formula	space group	method	remark	result
NaKCl2	P4/mmm	SevenNet-0 (machine-learned potential)	-	unit cell volume 113.4 Å³; number of formula units Z 1; volume per atom 28.35 Å³
RbHgSbSe3	P21/c	PET-OMAD-S (machine-learned potential)	-	unit cell volume 730.8 Å³; number of formula units Z 4
Zr2RuCu	P4/mmm	r²SCAN	-	unit cell volume 69.28 Å³; number of atoms in the cell 4
BaCaCu₂Ag₂ intermetallic	P3̄m1, no. 164	DFT-LDA	-	cell volume 131.9 Å³; number of formula units Z 1
InRhPdZn	F-43m	HSE	-	volume of the conventional unit cell (Z = 4) 245.6 Å³; volume per atom 15.35 Å³
Ti₃Ir₂NiGa₃ intermetallic	P6̄2m, no. 189	MACE-MPA-0 (machine-learned potential)	-	conventional cell volume (9 atoms) 132.7 Å³; volume per atom 14.75 Å³
LaCuZn11	C2/m	r²SCAN	-	unit cell volume (Z = 2) 402.5 Å³; volume per atom 15.48 Å³
ordered Ge₀.₃₇₅Si₀.₆₂₅	Cm, no. 8	r²SCAN	-	cell volume 336.0 Å³; number of atoms in the cell 16
Pt3Te4S2	R3	PET-OMat-S (machine-learned potential)	-	volume of the conventional unit cell (hexagonal axes, 27 atoms) 646.5 Å³; volume per atom 23.94 Å³
As4 Ba4 Bi3 Pd8 Sb1	Amm2, no. 38	GGA-PBEsol	doubtful: it relaxed to a cell whose proportions differ from the given one's by over 8%	volume of the unit cell 915.9 Å³; number of formula units Z 2
praseodymium zirconium iron germanide (PrZrFeGe₄)	Cmcm, no. 63	GGA-PBE	-	volume of the unit cell 544.6 Å³; number of atoms in the cell 28; volume per atom 19.45 Å³
Gd1 K3 P2 S8	P2₁, no. 4	r2SCAN+rVV10	-	cell volume 701.4 Å³; number of formula units Z 2